Simulation summary

formula & space group & system & theory & result \\
\hline
poitevinite (CuSO$_{4}$·H$_{2}$O) & - & - & r2SCAN & formation energy relative to the convex hull 0.0 meV per atom; cohesive energy per atom 4.05 eV per atom; calculated density 3.33 g/cm³ \\
La6CoIn2 & I4/mmm & (001) surface, no spin & r2SCAN & surface energy σ 0.59 J/m^2 \\
Nb2W & Fmmm & - & r2SCAN & 4d-projected electron count per Nb site in the occupied bands 4.3; centroid of the occupied Nb 4d PDOS (E$_{F}$ = 0) -1.78 eV; 5d-projected electron count per W site in the occupied bands 4.9; centroid of the occupied W 5d PDOS (E$_{F}$ = 0) -2.21 eV \\
NbVSe6 & Pm & double counting: fixed, bands: pbesol, kelvin: 600 & PBEsol+DMFT at 600 K with a fixed double counting, paramagnetic & charge gap of the paramagnetic DMFT solution 0.0 eV; correlation-induced mass enhancement calculated with DMFT 3.83; γ$_{DMFT}$ per f.u. 63.7 mJ/(mol K²); maximum persistent local magnetic moment along one axis in the paramagnetic state (DMFT) 1.33 μ_B; maximum DMFT instantaneous local moment √⟨m_z²⟩ 2.09 μ_B \\